{"compound": "monoclinic Na₂YScTe₄", "space_group": "P2/m", "method": "r2SCAN-L", "formation energy [eV per atom]": -1.44}
{"compound": "tetragonal HfZr₃CN₃", "space_group": "P4mm", "method": "rev-vdW-DF2", "remark": "doubtful: it includes the strain energy of another functional's geometry", "formation energy [eV per atom]": -1.80}
{"compound": "monoclinic Fe₂Pd₈Bi", "space_group": "C2/m", "method": "r2SCAN meta-GGA", "formation energy [eV per atom]": -0.17}
{"compound": "trigonal SrCaMgH₆", "space_group": "P3̄m1", "system": "m/n superlattice, m = 2, n = 2", "method": "rSCAN", "remark": "doubtful: it includes the strain energy of another functional's geometry", "formation energy [eV per atom]": -0.52}
{"compound": "LaPdZn2", "space_group": "R3m", "method": "r2SCAN+D3(BJ)-ATM", "formation energy [eV per atom]": -0.53}
{"compound": "TiPd5Al2", "space_group": "I4/mmm", "method": "r2SCAN meta-GGA", "formation energy [eV per atom]": -0.79}
{"compound": "AgBi2Te4", "space_group": "C2/m", "method": "r2SCAN meta-GGA", "formation energy [eV per atom]": -0.16}
{"compound": "tetragonal TaMo₄", "space_group": "I4/mmm", "method": "r2SCAN meta-GGA", "formation energy [eV per atom]": -0.12}